Computed values

compound, symmetry, method, B0 [GPa]
Ga3AlAs3Sb, Amm2, PBEsol, 65
Lu3CuO6, P-1, r2SCAN, 168
AgPtO3, Cmmm, r2SCAN, 178
HgP2, Pna21, r2SCAN, 63
BaAgSF, P4/nmm, r2SCAN, 58
Gd4MgMnCr2O12, P-1, r2SCAN+U, 187
WCo3, I4/mmm, r2SCAN, 270
TiAuGa, F-43m, r2SCAN, 132
Ti7MoN8, P4/mmm, r2SCAN, 296
Fe2(HPO3)F2, Pnma, r2SCAN+U, 77
K6PuO6, R-3, r2SCAN, 26
ZrB, R-3m, r2SCAN+rVV10, 160